formula, symmetry, method, result
HfTiN2, No. 166, r2SCAN meta-GGA, conventional cell volume (hexagonal axes) 127.3 Å³; number of formula units Z 3
double perovskite Ba2MgMoO6, -, DFT (PBEsol), conventional cell volume 525.0 Å³; number of atoms in the cell 40
InAl4AsPSb3, No. 8, r²SCAN-L, conventional cell volume 537.4 Å³; number of atoms in the cell 20; volume per atom 26.87 Å³
TiMo2Ru, No. 71, PET-MAD-S 1.6 (machine-learned potential), conventional cell volume (Z = 2) 121.9 Å³
CdAg2Sn, No. 216, PET-OMat-S (machine-learned potential), conventional cell volume 340.6 Å³; number of formula units Z 4
Hf2ZrTa3Mn6, Cmmm, DFT (PBEsol), conventional cell volume (24 atoms) 348.7 Å³; volume per atom 14.53 Å³
Zn16Al16O15N16S, No. 8, r²SCANh, conventional cell volume 1428 Å³; number of atoms in the cell 128
GaGeSi6, No. 146, r2SCAN meta-GGA, conventional cell volume (hexagonal axes) 452.9 Å³; number of atoms in the cell 24; volume per atom 18.87 Å³
Co3Cu2, No. 12, DFT (PBEsol), conventional cell volume 108.6 Å³; number of atoms in the cell 10
Ta2Al4C5, R-3m, r2SCAN meta-GGA, "conventional cell volume (hexagonal axes, 33 atoms) 369.9 Å³"
TaMoS2Te2, No. 156, rev-vdW-DF2, conventional cell volume 133.9 Å³; number of atoms in the cell 6
Th2AsON, P3m1, HSE06 hybrid DFT, conventional cell volume (Z = 1) 98.55 Å³